DFT results

formula; symmetry; case; method; remark; result
Rb2USnS4; P2/m, #10; -; r2SCAN+rVV10; -; "electron density of states mass 5.3 m_e; effective density of conduction states at 300 K 3.1e+20 per cm³; distance to the next conduction band of its spin 0.05 eV; hole mass 2.3 m_e; hole density of states mass 5.1 m_e; effective density of valence states at 300 K 2.9e+20 per cm³"
K3Ac2InS6; C2/m, #12; -; DFT-HSE06; -; calculated band gap 2.98 eV
Ni5Cu2Au2; Immm, #71; +2% biaxial strain in the (001) plane, other dimensions held; DFT-PBEsol; doubtful; energy relative to the unstrained cell 12.69 meV/atom
amorphous Be0.6Ti0.4O1.4 gate dielectric on gallium nitride; -; -; r2SCAN with hybrid band edges; "a learned potential made the glass; this method failed a lab check: barrier for electrons"; electron barrier 0.905 eV
Co5Ge; P21/m, #11; -; DFT-r2SCAN; -; "density 8.97 g/cm³; energy above competing phases 85 meV/atom; cohesive energy 4.54 eV/atom; states at Fermi level 0.73 per eV per atom"
Ti2TcRu; Fm-3m; -; DFT-r2SCAN; -; net magnetic moment 0.00 μB per atom
Rb3TlTe2O8; P-3m1; -; DFT-r2SCAN; -; "electrons per atom (filled shells, Rb 4p) 6.0; band centre from the valence band top (filled shells, Rb 4p) -9.11 eV; electrons per atom (filled shells, Tl 6s) 1.8; band centre from the valence band top (filled shells, Tl 6s) -2.15 eV; electrons per atom (filled shells, Tl 6p) 0.5; band centre from the valence band top (filled shells, Tl 6p) -3.62 eV"
Eu2Pt3Sn5; Cmc21, #36; -; DFT-r2SCAN; -; "electrons per atom (filled shells, Sn 5s) 1.4; band centre from the Fermi level (filled shells, Sn 5s) -7.60 eV; electrons per atom (filled shells, Sn 5p) 2.5; band centre from the Fermi level (filled shells, Sn 5p) -3.33 eV"
Bi3InTe6; R3m, #160; -; r2SCAN+rVV10; without LO-TO splitting; highest zone-center phonon frequency 153 cm⁻¹
Cu2FeO2(BO3); P1, #1; -; r2SCAN+U; -; "nearest neighbours (B–O) 1.36 Å; nearest neighbours (Cu–O) 1.87 Å; nearest neighbours (Fe–O) 1.91 Å"
Cs2RbInP2; Ibam, #72; barium incorporated on the cesium sublattice (BaCs), in the growth that favours it most; r2SCAN+rVV10 with HSE06 band edges; -; formation energy with Fermi level in mid gap 0.58 eV
CuNbO3F; P-1, #2; -; r2SCAN, with faces that a learned potential relaxed and DFT didn't; -; formation energy of a 5 nm particle, from slabs that a learned potential relaxed and DFT didn't -2.210 eV per atom